Calculated properties

crystal	symmetry	method	result
RbGeNbS5	P-1, no. 2	r²SCAN+rVV10	electron DOS effective mass 1.5 m₀; effective density of states in the conduction band at 300 K 4.4e+19 per cm³; energy separation to the next conduction band 0.74 eV; m_h* 2.1 m₀; hole DOS mass m_dh 6.1 m₀; 300 K effective density of valence-band states N_V 3.8e+20 per cm³
CeBa2RbBr8	P2/m, no. 10	r²SCAN+U	electron DOS effective mass 20 m₀; effective density of states in the conduction band at 300 K 2.3e+21 per cm³; energy difference from the first conduction band to the next with the same spin 0.00 eV; ΔE from CBM to opposite-spin CBM 0.87 eV; hole DOS mass m_dh 18 m₀; 300 K effective density of valence-band states N_V 1.8e+21 per cm³